Calculated properties

[DFT (r2SCAN)] La7Sn3N2 [Cmmm]: energy above the ground-state hull = 38 meV/atom, energy of cohesion = 4.98 eV/atom, electronic DOS g(EF) = 0.56 per eV per atom, band value of the electronic specific heat coefficient = 15.7 mJ/(mol K²), calculated density = 6.80 g/cm^3, ΔEf with SOC = -1.080 eV/atom
[DFT (r2SCAN)] MgAu4ZnAl2 [R-3m]: energy above the ground-state hull = 60 meV/atom, energy of cohesion = 3.37 eV/atom, electronic DOS g(EF) = 0.23 per eV per atom, band value of the electronic specific heat coefficient = 4.32 mJ/(mol K²), calculated density = 11.9 g/cm^3, ΔEf with SOC = -0.383 eV/atom
[DFT (r2SCAN)] BaMg2Ni9 [R-3m, No. 166]: energy above the ground-state hull = 100 meV/atom, energy of cohesion = 3.93 eV/atom, electronic DOS g(EF) = 0.83 per eV per atom, band value of the electronic specific heat coefficient = 23.4 mJ/(mol K²), calculated density = 7.18 g/cm^3
[DFT (r2SCAN)] PdSiSb [P21/c]: energy above the ground-state hull = 90 meV/atom, energy of cohesion = 4.02 eV/atom, electronic DOS g(EF) = 0.07 per eV per atom, band value of the electronic specific heat coefficient = 0.51 mJ/(mol K²), calculated density = 7.24 g/cm^3, ΔEf with SOC = -0.251 eV/atom